Simulation summary

formula & symmetry & system & method & remark & result \\
\hline
Pb$_{6}$Si$_{3}$C & I$\bar{4}$m2, No. 119 & - & r²SCAN & - & calculated density 7.871 g/cm^3; average nearest-neighbor distance 2.572 Å; unit-cell parameter a 3.610 Å; c 43.36 Å; average distance from the Pb site to its 4 nearest neighbors 3.116 Å \\
cesium magnesium indium chloride (CsMgInCl$_{6}$) & P312, No. 149 & - & r²SCAN+rVV10 & - & energy above the convex hull 28 meV per atom; E$_{coh}$ per atom 3.39 eV atom⁻¹; calculated density 2.83 g/cm^3 \\
hexagonal Ti$_{2}$GaC(0001)/monoclinic Pd$_{5}$B$_{2}$(100) & - & - & r²SCAN+rVV10 & - & separation work 4.47 J/m²; shortest nearest-neighbor distance across the interface 2.50 Å; contact potential difference Φ(Ti$_{2}$GaC) − Φ(Pd$_{5}$B$_{2}$) -0.08 eV \\
Cs$_{2}$NpI$_{4}$Cl$_{2}$ & C2/m, No. 12 & - & r²SCAN+U & - & modulus of the Np atomic spin moment with SO coupling 2.79 Bohr magnetons \\
a-SiO$_{2}$ covered by Ni$_{3}$Pt & - & - & r²SCAN with HSE06 band edges & a learned potential made the glass; doubtful & p-type barrier height 4.72 eV \\
YAuOTe & P4/nmm, No. 129 & - & r²SCAN & - & energy above the convex hull 137 meV per atom; E$_{coh}$ per atom 5.09 eV atom⁻¹; calculated density 8.77 g/cm^3; ΔH$_{f}$ (incl. SOC) -1.916 eV atom⁻¹ \\
iron hafnium antimonide (Fe$_{2}$HfSb) & Fm$\bar{3}$m, No. 225 & - & r²SCAN & - & spectral reflectance R(λ) at 450 nm 44 %; spectral reflectance R(λ) at 550 nm 42 %; spectral reflectance R(λ) at 633 nm 42 %; spectral reflectance R(λ) at 650 nm 42 % \\
strontium mercury fluoride (SrHgF$_{4}$) & P4/nmm, No. 129 & superlattice period 2 + 2 & GGA-PBEsol & - & VRH shear modulus G 10.30 GPa; aggregate Young's modulus Y (VRH) 29.70 GPa; isotropic Poisson ratio (VRH) 0.443 \\